Cu2GaTe3 (#9) by DFT (r2SCAN) (remark: metallic, and in good metals electrons carry most of the heat) => Debye mean of the sound speeds 2.02 km/s, highest sound speed in any direction 3.99 km/s, lowest sound speed in any direction 1.39 km/s, acoustic impedance of a polycrystal 22.5 MRayl, least lattice thermal conductivity at 300 K by Cahill's model 0.44 W/(m K)
chalcopyrite CuBTe2 by DFT-PBEsol => formation energy 0.2 eV per atom
palladium (Pd) by DFT (r2SCAN) => mean surface energy of the equilibrium shape 1.645 J/m², share of the equilibrium shape on its main form of face 50 %, flatness of the equilibrium shape 1, elongation of the equilibrium shape 1, sphericity of the equilibrium shape 0.95, formation energy of a 5 nm particle 0.195 eV per atom [measured: mean surface energy = 2.1 J/m² (fcc)]
GdMoO4Cl (#12) by DFT (r2SCAN) => quadrupole coupling size (Mo) 3.96 MHz, highest NQR line (Mo) 1.18 MHz, field gradient Vzz (Cl) 3.66 ×10²¹ V/m², field gradient's asymmetry (Cl) 0.49, quadrupole coupling size (Cl) 7.23 MHz, highest NQR line (Cl) 3.76 MHz
NaBi2Cl7 (P-1) by r2SCAN+rVV10 shifted to the HSE06 gap => onset of direct absorption at 1 per μm 4.53 eV, calculated onset above band gap 0.24 eV, onset of direct absorption at 10 per μm 4.66 eV, direct absorption at 589 nm 0.00 per μm, efficiency of an ideal solar cell 0.5 μm thick by direct absorption 0.0 %
Li2Ni2PtO6 (#12) by hybrid DFT (HSE06) => calculated band gap 1.9 eV
cadmium(0001) in contact with vanadium carbide (001) (rock salt type) by r2SCAN+rVV10 => work of separation 1.03 J/m², work of adhesion (at most twice the metal's surface energy) 0.92 J/m², contact angle 0 degrees, spacing 2.65 Å
Ba4CaS5 (#166) by r2SCAN+rVV10 => elastic constant (C11) 81.3 GPa, elastic constant (C12) 28.1 GPa, elastic constant (C13) 35.7 GPa, elastic constant (C33) 79.2 GPa, elastic constant (C44) 37.9 GPa, elastic constant (C14) 11.1 GPa
Na2ZnSnSe4 (#121), at 4 GPa by hybrid DFT (HSE06) => volume 22 Å³ per atom
TlLaSiSe4 (#4) by hybrid DFT (HSE06) => calculated least direct gap 2.82 eV, calculated band gap with spin-orbit coupling 2.60 eV, calculated least direct gap with spin-orbit coupling 2.71 eV
VMoO5 (Cm) by r2SCAN+U+rVV10 and HSE06 => largest shear thickness coupling k2 10.3 %, largest clamped film e31f 0.80 C/m², largest harvesting figure 10.4 GPa
Sr5Mn2N6 (11-1) (#15), terminated by Sr (out of SrN), with N (out of SrN) and Sr beneath by DFT (r2SCAN) => moment within spheres of topmost atoms (Mn) 1.09 μB
Y4Ni3Ir (Pmm2) by DFT (r2SCAN) => width of hyperbolic range 0.00 eV, mean interband ε2 from 800 to 2500 nm 28
Ge2P2Te5 (#164), on the lattice of Ge2As2Te5 by r2SCAN+rVV10 (remark: without LO-TO splitting) => highest zone-center phonon frequency 259 cm⁻¹
Hf3Se2 (#139), free-standing 2D crystal, 1 layer by r2SCAN+D3(BJ) => cleavage energy 0.6 J/m²
LiBa4W2N7 (#13) by DFT (r2SCAN) => nearest neighbours (W–N) 1.83 Å, nearest neighbours (Li–N) 1.96 Å, nearest neighbours (Ba–N) 2.70 Å
MoTe2 (P-6m2), Te vacancy, site 2g at 0 0 0.4 by r2SCAN+rVV10 with HSE06 band edges => emission width at 300 K (hole capture at charge -1) 0.17 eV
Au2AgZn (#123) by DFT (LDA) => lowest optical phonon at the zone centre (negative if imaginary) 78.04 cm⁻¹
cubic calcium selenide (100) covered by orthorhombic titanium digermanide (001) by r2SCAN+rVV10 => shortest distance across 2.70 Å, interface dipole 1.14 eV
SbAlBr6 (#12) by GW (G0W0@r2SCAN) => calculated band gap 4.8 eV
Bi6WO12 (#148) by DFT-PBEsol => lowest optical phonon at the zone centre (negative if imaginary) 67.36 cm⁻¹, mean electronic relative permittivity 7.137, long-wavelength refractive index (mean over directions) 2.672, birefringence (extraordinary less ordinary index) -0.085
LiRa2Fe2N3 (#15) by DFT (r2SCAN) => sizes of spin moments (with spin-orbit coupling, Fe) 2.54 μB
HoZrCo4 (#216) by DFT (r2SCAN) => volume 14 Å³ per atom
YPd9Zn2 (#123) by DFT (r2SCAN) => reflectance (450 nm) 62 %, reflectance (550 nm) 55 %, reflectance (633 nm) 52 %, reflectance (650 nm) 52 %